Simulation summary

[r2SCAN meta-GGA] CdZn3S2Te2 [R3m]: lowest q = 0 optical phonon frequency ν_opt (minus sign if imaginary) = 26.96 1/cm
[GGA-PBEsol] CuAl2-type Ta2Ni, (001)-plane biaxial strain: +3%, cell clamped out of plane: lowest q = 0 optical phonon frequency ν_opt (minus sign if imaginary) = 65.22 1/cm
[r2SCAN meta-GGA] Rb2CdI3Cl [Immm], with the lattice vectors of Rb2MgI3Cl: lowest q = 0 optical phonon frequency ν_opt (minus sign if imaginary) = -28.00 1/cm, mean electronic dielectric constant ε∞ = 3.421, static refractive index n(0) averaged over directions = 1.850
[rVV10] Sr2MgI6 [C2/m]: lowest q = 0 optical phonon frequency ν_opt (minus sign if imaginary) = 14.09 1/cm
[GGA-PBEsol] Ga3Al3As2Sb4 [P3m1]: lowest q = 0 optical phonon frequency ν_opt (minus sign if imaginary) = 30.47 1/cm
[r2SCAN meta-GGA] Fr2RbBiH2F4 [I4/mmm]: lowest q = 0 optical phonon frequency ν_opt (minus sign if imaginary) = -102.8 1/cm, mean electronic dielectric constant ε∞ = 2.871, static refractive index n(0) averaged over directions = 1.694, birefringence (ne − no) = 0.215
[PET-MAD-S 1.6 (machine-learned potential)] Zr3C2 [P-3m1]: lowest q = 0 optical phonon frequency ν_opt (minus sign if imaginary) = 117.7 1/cm
[SG4] MgSc2Al [Fm-3m]: lowest q = 0 optical phonon frequency ν_opt (minus sign if imaginary) = 211.9 1/cm